Computed values

compound, space group, method, remark, magnetic moment per formula unit [μB]
PrZn, No. 194, r²SCAN+rVV10, 4f moments left out, 0.00
Zr4SiN3, No. 194, r²SCAN, -, 0.00
NdIr2Ge2, P4/nmm, r²SCAN, 4f moments left out, 0.00
Ba2CaCuMn2F14, No. 15, r²SCAN+U, -, 7.0
VSn3S5Se3, No. 6, HSE06, another spin order may be lower, 1.0
LaCr2SiGeC, No. 99, rev-vdW-DF2, another spin order may be lower, 2.05
CsTbBr4, No. 2, r²SCAN+rVV10, 4f moments left out, 0.00
Ta7MoN8, P-6m2, r²SCAN, -, 0.00
PbCuMn2Cl8, No. 65, r²SCAN+U+rVV10, -, 0.00
WPt, Pmma, PBE, -, 0.00
2H-VTe2, -, AM05+SOC, other calculations of this phase find no net moment, 0.87
ZnIn4P4S, No. 160, r²SCAN+rVV10, -, 0.00
Zr3SeS5, No. 157, r²SCAN+rVV10, -, 0.00
Hf5Ge3, P63/mcm, r²SCAN+rVV10, -, 0.00
MnFe2Ni3, No. 129, HISS, another spin order may be lower, 11.56
Li3In, Fm-3m, PBE, -, 0.00
TiVF6, No. 148, r²SCANh, -, 3.00
Co3NiPt4, No. 1, HSE06, another spin order may be lower, 8.66
Tl4ZnBr2Cl4, No. 31, r²SCAN+rVV10, -, 0.00
Li2Ni12Si7, No. 174, r²SCAN, -, 0.00
Mn4Co2PbSi, P-4m2, HLE17, another spin order may be lower, 16.75
Ta5Ga3B, P63/mcm, r²SCAN, -, 0.00
(H3O)SiH3F2, R3, r²SCAN+D3, -, 0.00
V4Ni2N, No. 227, r²SCAN, -, 0.00
Na2SrUS4, No. 119, r²SCAN, -, 2.0
Mn2Si2O7, No. 63, r²SCAN+U, -, 0.00
PbSrFeBiO6, No. 216, PBE, not the ground state, 2.94
Li4FeSb2, No. 93, r²SCAN, -, 0.00
Ca4InO, Cmcm, rev-vdW-DF2, -, 0.00
LiHCl2, Pmn21, HSE06, -, 0.00
AuAl, Pnma, r²SCAN+rVV10, -, 0.00
Heusler FeCo2In, Fm-3m, r²SCAN, -, 5.49